DFT (r2SCAN) run on LaRhZnSi2 [I-4m2] finished: NN Rh–Si separation = 2.47 Å, NN Zn–Si separation = 2.47 Å, NN La–Si separation = 3.19 Å
r2SCAN+rVV10 shifted to the HSE06 gap run on C12H12N2 [P-1, #2] finished: long-wavelength refractive index = 1.79, electronic contribution to the dielectric constant = 3.20, refractive index n (λ = 589 nm) = 1.84, long-wavelength birefringence = 0.335, birefringence (λ = 589 nm) = 0.383, Abbe number = 20
DFT (r2SCAN) run on Ti3V2Mo3 [Immm, #71] finished: real part of the dielectric constant at a wavelength of 633 nm = -1.7, imaginary part of the relative permittivity at 633 nm = 27
r2SCAN+rVV10 run on K3InCl6 [P21/c, #14] finished: conduction-band density-of-states effective mass = 0.80 m₀, effective density of states in the conduction band at 300 K = 1.8e+19 per cm³, ΔE to next CB = 0.37 eV, mh = 3.9 m₀, valence band DOS mass = 3.5 m₀, effective density of states for holes at T = 300 K = 1.6e+20 per cm³